Simulation summary

We ran r2SCAN meta-GGA on Pd$_{3}$AgGa$_{2}$ (space group P4/mmm, No. 123) and found that its CIE L* is 80, its redness (a*) is 1, its b* is 9 and its C*$_{ab}$ is 9.

We ran r2SCAN meta-GGA on Mn$_{2}$TiSb (space group Fm$\bar{3}$m, No. 225) and found that its interband part of Im ε(ω) at a photon energy of 3 eV is 12 and its interband part of Im ε(ω) at a photon energy of 5 eV is 12.

When LiSrRuF$_{6}$ (space group P312, No. 149) is calculated with HSE06 hybrid DFT, the computed band gap is 2.77 eV.

When GaTi$_{5}$S$_{8}$ (space group Cm, No. 8) is calculated with r2SCAN meta-GGA, the formation enthalpy is -1.46 eV/atom.

When $\mathrm{V_{O}}$ in olivine Mg$_{2}$SiO$_{4}$ (8d: 0.16, 0.53, 0.28) is calculated with r²SCAN with HSE06 band edges (remark: further charges may be stable), the zero-phonon line energy E$_{ZPL}$ for capture of an electron by the defect with charge +1 is 3.42 eV, the lattice reorganization energy λ (e⁻ capture, initial q = +1) is 1.44 eV, the average phonon energy ⟨ħω⟩ for electron trapping at a defect of charge +1 is 72 meV, the lower bound on the HR factor for electron capture at charge +1 is 19.9, the classical NMP barrier (e⁻ capture, initial charge state +1) is 0.68 eV and the emission peak energy for radiative electron capture in charge state +1 is 1.98 eV.

When AgIn$_{2}$AsTe$_{2}$ (space group I$\bar{4}$m2, No. 119) (evaluated at temperature T = 300 K) is calculated with r²SCAN+rVV10, the a-axis κ$_{ph}$ within one 100 nm crystallite is 1.7 W m⁻¹ K⁻¹, the intragrain lattice thermal conductivity along b for a grain size of 100 nm is 1.7 W m⁻¹ K⁻¹ and the intragranular κ$_{lat}$ along the c axis (grain size 100 nm) is 0.75 W m⁻¹ K⁻¹.

When CdGeAsP (space group I2$_{1}$2$_{1}$2$_{1}$, No. 24) (evaluated at temperature T = 300 K) is calculated with r2SCAN meta-GGA, the lattice contribution to the thermal conductivity parallel to a is 8.4 W m⁻¹ K⁻¹, the lattice thermal conductivity along the b axis is 8.6 W m⁻¹ K⁻¹ and the lattice thermal conductivity κ$_{l}$ in the c direction is 7.8 W m⁻¹ K⁻¹.

We ran Stillinger-Weber (force field) on Hg$_{6}$ZnS$_{2}$Se$_{5}$ (space group R3m, No. 160) (+2.25% shear, axes [0001] and [1$\bar{1}$00]) and found that its E(ε) − E(0) is 0.755 meV per atom and its σ$_{shear}$ is 0.404 GPa.

We ran r²SCAN+rVV10 on C₁₀H₁₁CoNO₈ (space group P2₁) and found that its elastic modulus c$_{11}$ is 48.4 GPa, its elastic modulus c$_{12}$ is 20.4 GPa, its elastic modulus c$_{13}$ is 36.3 GPa, its elastic modulus c$_{22}$ is 42.5 GPa, its elastic modulus c$_{23}$ is 18.3 GPa and its elastic modulus c$_{33}$ is 65.3 GPa.

When interstitial H in half-Heusler ZrNiSn (space group F-43m) is calculated with HSE06 hybrid DFT, the trap level E$_{t}$ − E$_{v}$ (+/0) is 0.57 eV and the trap depth E$_{c}$ − E$_{t}$ (+/0) is 0.01 eV.

We ran WC on MnGa$_{2}$ (space group P4/mmm, No. 123) and found that its magnetization M is 0.47 μ_B/atom.

We ran r2SCAN meta-GGA on LaAuZnP$_{2}$ (space group P3m1, No. 156) and found that its V/N is 20.8 Å3/atom.

We ran r2SCAN meta-GGA on Zr$_{5}$Pt (space group Cmmm, No. 65) and found that its real part ε$_{1}$ of the complex permittivity for 633 nm light is -6.0 and its ε″(633 nm) is 20.

We ran r2SCAN meta-GGA on YSi on ZnS(110) and found that its interfacial energy σ is -1.61 J m⁻².

When a HfMo$_{2}$ contact to AlSb (001) is calculated with r2SCAN meta-GGA, the interfacial energy σ is 0.83 J m⁻².

When La$_{3}$Pd$_{2}$Zn$_{9}$ (space group Immm, No. 71) is calculated with r2SCAN meta-GGA, the interband part of Im ε(ω) at a photon energy of 0.5 eV is 104, the interband part of Im ε(ω) at a photon energy of 0.75 eV is 74, the interband part of Im ε(ω) at a photon energy of 1 eV is 51, the interband part of Im ε(ω) at a photon energy of 1.25 eV is 35, the interband part of Im ε(ω) at a photon energy of 1.5 eV is 25 and the interband part of Im ε(ω) at a photon energy of 2 eV is 16.

We ran r²SCAN+rVV10 on TaWSe4 (space group P-6m2) and found that its formation enthalpy is -0.76 eV/atom.

We ran r2SCAN meta-GGA on Sm$_{2}$NiGa$_{9}$Ge$_{2}$ (space group P4/nmm, No. 129) and found that its Ni–Ga nearest-neighbor distance is 2.46 Å, its Ga–Ge nearest-neighbor distance is 2.47 Å, its shortest Ga–Ga bond length is 2.50 Å and its Sm–Ge nearest-neighbor distance is 2.98 Å.

When amorphous Sn44Al35In21 oxide is calculated with r²SCAN with HSE06's shift (remark: a learned potential made the glass), the refractive index n at λ = 633 nm is 1.928.

When Ba3Ga2Al3 (space group P63/mmc) is calculated with r2SCAN meta-GGA, the ρ(300 K) is 96.0 μΩ·cm.

When crystalline MoTa on amorphous HfSiO4 with 2 O/nm² between them is calculated with r2SCAN meta-GGA (remark: a learned potential made the glass), the vacuum work function of the electrode cleaved from the insulator is 4.719 eV and the unrelaxed W$_{sep}$ is 1.732 J m⁻².

We ran r²SCAN+rVV10 shifted to the HSE06 gap on Pb$_{2}$Sn$_{3}$S$_{8}$ (space group C2/m, No. 12) and found that its computed energy difference ΔE (absorption onset minus band gap) is 0.74 eV, its direct absorption onset at α = 10 μm⁻¹ is 2.65 eV, its 589 nm absorption coefficient due to k-conserving transitions is 6.2 per μm and its ideal solar cell efficiency η (thickness L = 0.5 μm, direct absorption) is 13.3 %.

We ran r2SCAN meta-GGA on Bi$_{2}$CuMnS$_{5}$ (space group Cmc2$_{1}$, No. 36) and found that its Cu–S nearest-neighbor distance is 2.25 Å, its Mn–S nearest-neighbor distance is 2.41 Å and its Bi–S nearest-neighbor distance is 2.58 Å.

We ran G0W0 from r²SCAN on ScTi$_{3}$N$_{4}$ (space group Cmmm, No. 65) and found that its G0W0 electron lifetime at 2 eV is 2.5 fs, its G₀W₀ IMFP for 2 eV electrons is 0.5 nm, its G₀W₀ IMFP for 5 eV electrons is 0.3 nm, its G0W0 quasiparticle lifetime of holes 2 eV below the Fermi level is 4.8 fs and its G0W0 hole inelastic mean free path at 2 eV is 3.38 nm.